DFT results

Pt$_4$Pd$_3$Rh (space group I4/mmm, #139)
functional: DFT (r2SCAN)
mean Bader basin volume V$_{Bader}$ of Rh: 13.6 Å³
mean Bader basin volume V$_{Bader}$ of Pd: 13.9 Å³
mean Bader basin volume V$_{Bader}$ of Pt: 16.1 Å³

Al$_2$Zn$_4$Y$_3$ (space group C2/m, #12)
functional: DFT (r2SCAN)
mean Bader basin volume V$_{Bader}$ of Y: 16.6 Å³
mean Bader basin volume V$_{Bader}$ of Zn: 23.5 Å³
mean Bader basin volume V$_{Bader}$ of Al: 19.9 Å³

Sn$_2$Sr (space group R-3m, #166)
functional: DFT (r2SCAN)
mean Bader basin volume V$_{Bader}$ of Sr: 22.3 Å³
mean Bader basin volume V$_{Bader}$ of Sn: 40.8 Å³

AuTa$_2$ (space group I4/mmm, #139)
functional: DFT (r2SCAN)
mean Bader basin volume V$_{Bader}$ of Ta: 16.4 Å³
mean Bader basin volume V$_{Bader}$ of Au: 19.8 Å³

Nb$_3$MgCa$_4$N$_8$ (space group R-3m, #166)
functional: DFT (r2SCAN)
mean Bader basin volume V$_{Bader}$ of Ca: 11.2 Å³
mean Bader basin volume V$_{Bader}$ of Mg: 4.8 Å³
mean Bader basin volume V$_{Bader}$ of Nb: 10.4 Å³
mean Bader basin volume V$_{Bader}$ of N: 14.2 Å³

Fe$_5$Yb$_3$O$_{12}$ garnet
functional: r2SCAN+U
mean Bader basin volume V$_{Bader}$ of Yb: 12.0 Å³
mean Bader basin volume V$_{Bader}$ of Fe: 8.6 Å³
mean Bader basin volume V$_{Bader}$ of O: 12.8 Å³

ordered Ba$_{0.5}$Ca$_{0.5}$Al$_2$ (space group P-3m1, #164)
functional: DFT (r2SCAN)
mean Bader basin volume V$_{Bader}$ of Ba: 26.0 Å³
mean Bader basin volume V$_{Bader}$ of Ca: 14.9 Å³
mean Bader basin volume V$_{Bader}$ of Al: 25.1 Å³

Sc3MgCu4 (space group R-3m)
functional: DFT (r2SCAN)
mean Bader basin volume V$_{Bader}$ of Sc: 11.4 Å³
mean Bader basin volume V$_{Bader}$ of Mg: 6.1 Å³
mean Bader basin volume V$_{Bader}$ of Cu: 22.9 Å³

CuV3O8 (space group Cm)
functional: DFT (r2SCAN)
mean Bader basin volume V$_{Bader}$ of Cu: 10.7 Å³
mean Bader basin volume V$_{Bader}$ of V: 7.3 Å³
mean Bader basin volume V$_{Bader}$ of O: 14.3 Å³

Ag$_2$Mg$_3$Ca (space group P6/mmm, #191)
functional: DFT (r2SCAN)
mean Bader basin volume V$_{Bader}$ of Ca: 16.8 Å³
mean Bader basin volume V$_{Bader}$ of Mg: 11.1 Å³
mean Bader basin volume V$_{Bader}$ of Ag: 43.5 Å³

HfPt5Au2 (space group I4/mmm)
functional: DFT (r2SCAN)
mean Bader basin volume V$_{Bader}$ of Hf: 11.2 Å³
mean Bader basin volume V$_{Bader}$ of Pt: 17.1 Å³
mean Bader basin volume V$_{Bader}$ of Au: 16.7 Å³

Zn$_3$Cu$_6$As$_4$S$_{12}$ (space group R3, #146)
functional: DFT (r2SCAN)
mean Bader basin volume V$_{Bader}$ of Cu: 13.6 Å³
mean Bader basin volume V$_{Bader}$ of Zn: 13.2 Å³
mean Bader basin volume V$_{Bader}$ of As: 19.5 Å³
mean Bader basin volume V$_{Bader}$ of S: 23.1 Å³

Sn$_2$Ag$_2$Sr$_2$Ba (space group R-3m, #166)
functional: DFT (r2SCAN)
mean Bader basin volume V$_{Bader}$ of Ba: 30.6 Å³
mean Bader basin volume V$_{Bader}$ of Sr: 23.2 Å³
mean Bader basin volume V$_{Bader}$ of Ag: 31.6 Å³
mean Bader basin volume V$_{Bader}$ of Sn: 44.2 Å³

GaCdCl$_5$ (space group C2/c, #15)
functional: r2SCAN+rVV10
mean Bader basin volume V$_{Bader}$ of Cd: 16.3 Å³
mean Bader basin volume V$_{Bader}$ of Ga: 11.0 Å³
mean Bader basin volume V$_{Bader}$ of Cl: 32.3 Å³

C$_8$H$_{19}$NO$_8$ (space group P-1, #2)
functional: r2SCAN+rVV10
mean Bader basin volume V$_{Bader}$ of C: 6.9 Å³
mean Bader basin volume V$_{Bader}$ of H: 4.0 Å³
mean Bader basin volume V$_{Bader}$ of O: 16.4 Å³
mean Bader basin volume V$_{Bader}$ of N: 10.4 Å³

Zn$_{13}$Ru (space group C2/m, #12)
functional: DFT (r2SCAN)
mean Bader basin volume V$_{Bader}$ of Ru: 17.0 Å³
mean Bader basin volume V$_{Bader}$ of Zn: 14.2 Å³